DFT results

Compound; Symmetry; System; Functional; Mean electron mass [m_e]
Si2CN4; Aea2, orthorhombic; +1% uniaxial strain along [010]; HSE06; 0.92
BaSrRhH5; Imm2, orthorhombic; -1.2% uniaxial strain along [100]; PBEsol; 0.66
Rb5SbO4Br2; Amm2, orthorhombic; -; r²SCAN+rVV10; 0.53
Sr2MnAs2; Cmc21; -; r²SCAN+rVV10; 0.56